crystal & space group & functional & result \\
\hline
Ta2ZrC3 & #164 & r2SCAN & volume of the conventional unit cell 70.08 Å³; number of atoms in the cell 6 \\
beta-UO3 & P21 & rev-vdW-DF2 & volume of the conventional unit cell (Z = 10) 613.6 Å³ \\
TbGa3 & P63/mmc & r2SCAN & volume of the conventional unit cell (Z = 2) 153.2 Å³ \\
Zr6ON6 & #160 & r2SCAN & volume of the conventional unit cell (hexagonal axes, 39 atoms) 470.3 Å³ \\
SnTi2Ba3O9 & #38 & SevenNet-l3i5 (machine-learned potential) & volume of the conventional unit cell 410.2 Å³; number of formula units Z 2 \\
HgCdSSe & #160 & LDA & volume of the conventional unit cell (hexagonal axes) 313.6 Å³; number of formula units Z 3 \\
CaPd2Sb & Pnma & PET-OMat-S (machine-learned potential) & volume of the conventional unit cell 344.5 Å³; number of formula units Z 4 \\
W3HfS4O4 & #65 & LDA & volume of the conventional unit cell (Z = 2) 345.9 Å³ \\
Zr2SiN4 & #122 & PET-MAD-S 1.6 (machine-learned potential) & volume of the conventional unit cell (28 atoms) 352.2 Å³ \\
MgCaSrPAs & #36 & PET-OMat-S (machine-learned potential) & volume of the conventional unit cell (20 atoms) 526.3 Å³; volume per atom 26.32 Å³ \\
NbVMo4 & P21/m & PET-OMAD-S (machine-learned potential) & volume of the conventional unit cell 182.9 Å³; number of atoms in the cell 12 \\
Mo3NbS7Se & #156 & PBE+D3(BJ) & volume of the conventional unit cell 214.2 Å³; number of formula units Z 1 \\